Simulation summary

## RbDyS2 (space group No. 166), interstitial Dy, under the most favorable growth conditions for the defect
r2SCAN+rVV10 with HSE06 band edges results
formation energy at the VBM for charge state +3: -3.10 eV
formation energy at the VBM for charge state +2: -0.84 eV
formation energy at the VBM for charge state +1: 1.91 eV
formation energy at the VBM for charge state 0: 4.68 eV
formation energy at the VBM for charge state -1: 8.35 eV